Mg2Er on β-Ga2O3(100)
functional: r²SCAN
interface energy E_int: -6.08 J/m^2

Ni3Sn4 on β-Ga2O3(001)
functional: r²SCAN
interface energy E_int: 1.41 J/m^2

NbGe2 on H-terminated diamond(110)
functional: r²SCAN
interface energy E_int: 0.61 J/m^2

Cu on GaSb(001)
functional: r²SCAN
interface energy E_int: 0.94 J/m^2

NiSi2 on Si(001), with segregated Sb
functional: r²SCAN
interface energy E_int: 0.77 J/m^2

PdCoO2 on InGaAs2(001)
functional: r²SCAN
interface energy E_int: -1.59 J/m^2

TiGe2 on ZnTe(001)
functional: r²SCAN
interface energy E_int: 0.98 J/m^2

Al on Si(111)
functional: r²SCAN
interface energy E_int: 0.899 J/m^2